Computed values

AgOCN (space group P2_1/m)
functional: r2SCAN+rVV10 and r2SCAN
ν of the strongest IR band: 2237 cm^-1
highest infrared intensity among the vibrational modes: 2360 km/mol
total integrated IR intensity: 2599 km/mol
frequency of the highest polar LO mode: 2347 cm^-1

Hf-Ir-Al compound HfIr3Al2 (space group P4/mmm)
functional: r²SCAN
PDOS(EF) of hafnium 5d orbitals per eV per atom of Hf: 0.42
PDOS(EF) of iridium 5d orbitals per eV per atom of Ir: 0.20
PDOS(EF) of aluminum 3p orbitals per eV per atom of Al: 0.092

potassium scandium uranium selenide (KScUSe5) (space group Cmcm)
functional: r2SCAN+rVV10
E above hull: 0.0 meV atom⁻¹
atomization energy per atom: 4.64 eV per atom
density: 5.62 g/cm^3
formation energy with SOC: -1.561 eV per atom

Mo-Mn compound Mo4Mn3 (space group P6/mmm)
functional: r²SCAN
PDOS(EF) of molybdenum 4d orbitals per eV per atom of Mo: 0.54
PDOS(EF) of manganese 3d orbitals per eV per atom of Mn: 0.50